compound; space group; functional; remark; result
Hg3TeS2; C2, No. 5; r²SCAN; -; "unit-cell volume (Z = 2) 341.6 Å³; volume per atom 28.47 Å³"
AgScS2; P-4m2; HSE06; -; "unit-cell volume 97.50 Å³; number of formula units Z 1; volume per atom 24.37 Å³"
TiNbTe4; P2/c; r2SCAN+rVV10; -; "unit-cell volume 330.6 Å³; number of formula units Z 2"
GaHCl; I4/mmm; PBEsol; doubtful: two programs disagree under PBEsol; unit-cell volume (Z = 4) 287.0 Å³
KGeBrF2; P21/m; r2SCAN+rVV10; -; "unit-cell volume (10 atoms) 232.2 Å³; volume per atom 23.22 Å³"
Al4P2AsSb; Cm; LDA; -; "unit-cell volume 359.9 Å³; number of formula units Z 2"
MnP-type NiSi; Pnma, No. 62; PBEsol; -; unit-cell volume (Z = 4) 94.53 Å³
W2GeSi3; Cmmm, No. 65; r²SCAN; -; "unit-cell volume 331.8 Å³; number of formula units Z 4"